Computed values

hexagonal BN, V_B by r²SCAN+rVV10 with HSE06 band edges (remark: The perfect crystal gains by a distortion that a defect or a carrier set off in another calculation, so it is probably unstable at 0 K, and these numbers are for the undistorted form) → zero phonon line (electron capture at charge 0) 3.25 eV, mean phonon energy (electron capture at charge 0) 129 meV, emission peak if radiative (electron capture at charge 0) 2.79 eV
HfSnSi2O7 (C2), N on O's site, site 2b at 0 0.63 0.5 by r²SCAN with HSE06 band edges (remark: further charges may be stable) → zero phonon line (electron capture at charge 0) 2.78 eV, relaxation energy (electron capture at charge 0) 1.24 eV, mean phonon energy (electron capture at charge 0) 67 meV, classical barrier to nonradiative capture (electron capture at charge 0) 0.48 eV, emission peak if radiative (electron capture at charge 0) 1.54 eV, emission width at 300 K (electron capture at charge 0) 0.73 eV
Ba2P2S6 (P21/c), P vacancy by r²SCAN+rVV10 with HSE06 band edges → zero phonon line (electron capture at charge 0) 2.32 eV, relaxation energy (electron capture at charge 0) 0.87 eV, mean phonon energy (electron capture at charge 0) 28 meV, lower bound on the Huang Rhys factor (electron capture at charge 0) 31.6, classical barrier to nonradiative capture (electron capture at charge 0) 0.61 eV, emission peak if radiative (electron capture at charge 0) 1.45 eV
monoclinic BeNa2SiO4 (P21/c), Pm_Na, 4e site (0.0, 0.21, 0.11) by r²SCAN with HSE06 band edges (remark: further charges may be stable) → zero phonon line (hole capture at charge +1) 5.36 eV, relaxation energy (hole capture at charge +1) 1.23 eV, mean phonon energy (hole capture at charge +1) 65 meV, lower bound on the Huang Rhys factor (hole capture at charge +1) 18.8, classical barrier to nonradiative capture (hole capture at charge +1) 3.48 eV, emission peak if radiative (hole capture at charge +1) 4.13 eV
hexagonal Al4SiC4 (P63mc), C_i by r²SCAN with HSE06 band edges (remark: further charges may be stable) → zero phonon line (hole capture at charge 0) 1.11 eV, relaxation energy (hole capture at charge 0) 0.50 eV, mean phonon energy (hole capture at charge 0) 80 meV, lower bound on the Huang Rhys factor (hole capture at charge 0) 6.2, classical barrier to nonradiative capture (hole capture at charge 0) 0.18 eV, emission peak if radiative (hole capture at charge 0) 0.61 eV
HgP2 (P43212), Se on P's site, site 8b at 0.02 0.02 0.63 by r²SCAN with HSE06 band edges → zero phonon line (hole capture at charge -1) 1.20 eV, relaxation energy (hole capture at charge -1) 0.45 eV, mean phonon energy (hole capture at charge -1) 13 meV, lower bound on the Huang Rhys factor (hole capture at charge -1) 33.8, classical barrier to nonradiative capture (hole capture at charge -1) 0.31 eV, emission peak if radiative (hole capture at charge -1) 0.75 eV
La2Ti2O7 (P21), interstitial Ti by r²SCAN with HSE06 band edges (remark: further charges may be stable) → zero phonon line (hole capture at charge +3) 3.59 eV, relaxation energy (hole capture at charge +3) 0.75 eV, mean phonon energy (hole capture at charge +3) 75 meV, emission peak if radiative (hole capture at charge +3) 2.84 eV
zircon-type ScVO4 (I41/amd), interstitial H by DD-RSH-CAM (remark: further charges may be stable) → zero phonon line (hole capture at charge 0) 3.08 eV, relaxation energy (hole capture at charge 0) 1.36 eV, mean phonon energy (hole capture at charge 0) 91 meV, classical barrier to nonradiative capture (hole capture at charge 0) 0.54 eV, emission peak if radiative (hole capture at charge 0) 1.72 eV
tetragonal CaSr2BN3 (P4/mmm), Si_B by r²SCAN with HSE06 band edges (remark: further charges may be stable) → zero phonon line (electron capture at charge 0) 1.22 eV, relaxation energy (electron capture at charge 0) 0.62 eV, mean phonon energy (electron capture at charge 0) 67 meV, lower bound on the Huang Rhys factor (electron capture at charge 0) 9.2, classical barrier to nonradiative capture (electron capture at charge 0) 0.14 eV, emission peak if radiative (electron capture at charge 0) 0.60 eV
tetragonal Al2SiTe (I-42d), Te_Al by r²SCAN+rVV10 with HSE06 band edges → zero phonon line (hole capture at charge -1) 0.89 eV, relaxation energy (hole capture at charge -1) 0.16 eV, mean phonon energy (hole capture at charge -1) 24 meV, lower bound on the Huang Rhys factor (hole capture at charge -1) 6.6, classical barrier to nonradiative capture (hole capture at charge -1) 0.82 eV, emission peak if radiative (hole capture at charge -1) 0.73 eV
tetragonal CdAg2SiTe4 (I-42m), P_Si by r²SCAN+rVV10 with HSE06 band edges → zero phonon line (electron capture at charge +1) 0.58 eV, relaxation energy (electron capture at charge +1) 0.17 eV, mean phonon energy (electron capture at charge +1) 17 meV, lower bound on the Huang Rhys factor (electron capture at charge +1) 9.9, classical barrier to nonradiative capture (electron capture at charge +1) 0.24 eV, emission peak if radiative (electron capture at charge +1) 0.41 eV
BaZn(CO3)F2 (P63/m), F vacancy by r²SCAN with HSE06 band edges (remark: further charges may be stable) → zero phonon line (hole capture at charge -1) 5.07 eV, relaxation energy (hole capture at charge -1) 1.84 eV, mean phonon energy (hole capture at charge -1) 46 meV, lower bound on the Huang Rhys factor (hole capture at charge -1) 39.7, classical barrier to nonradiative capture (hole capture at charge -1) 1.42 eV, emission peak if radiative (hole capture at charge -1) 3.23 eV